CuH (P63mc) was studied in r2SCAN meta-GGA, where its mean Bader charge (Cu) equals 0.39 e and its mean Bader charge (H) equals -0.39 e.

the potassium lead manganese fluoride K3PbMn2F9 (P-3m1) was studied in HSE06 hybrid DFT, where its calculated band gap equals 4.54 eV.

the Mg-Pt-In compound Mg3Pt4In (I4/mmm) was studied in r2SCAN meta-GGA, where its resistivity times mean free path along worst axis equals 17.5 ×10⁻¹⁶ Ω m².

Within r²SCAN+rVV10, the La-Au-Bi compound La3Au3Bi4 (I-43d) is found to have a highest mode slope of 3.4 cm-1/GPa, a highest mode Gruneisen parameter of 1.90, a least Gruneisen parameter of modes from 50 cm-1 of 0.8 and a bulk modulus of 74 GPa.

Within r2SCAN meta-GGA, O interstitial at the WSi2(110)/Si(111) interface (0.49×10¹⁴ per cm²) (remark: another sort of site lies lower; an idealized interface; this method failed its lab check) is found to have a shift of the electron barrier (doped less clean) of -0.06 eV.

Within r2SCAN meta-GGA, CaAu6Sn2 (P4/mmm) is found to have a width of hyperbolic range of 0.00 eV and a mean interband ε2 from 800 to 2500 nm of 38.

amorphous Sn63Ga27Zn10 oxide was studied in r²SCAN+rVV10 (remark: a learned potential made the glass), where its density equals 6.20 g/cm³.

Within DFT-LDA, ordered Na1.5Li0.5Te (P-4m2) is found to have a lowest optical phonon at the zone centre (negative if imaginary) of 63.30 cm⁻¹.